Formula  Symmetry  Method  Result
TiGeTe  P4/nmm, no. 129  MACE-MPA-0 (machine-learned potential)  unit cell volume 116.4 Å³; number of formula units Z 2; volume per atom 19.39 Å³
LiScRu2O6  I-42m, no. 121  DFT (r2SCAN)  cell volume 217.3 Å³; number of formula units Z 2
barite-type CsClO4  -  DFT (r2SCAN)  unit cell volume (24 atoms) 464.6 Å³
Sr3Mg2Ag2P4  P-3m1, no. 164  PET-MAD-S 1.6 (machine-learned potential)  conventional cell volume (11 atoms) 256.7 Å³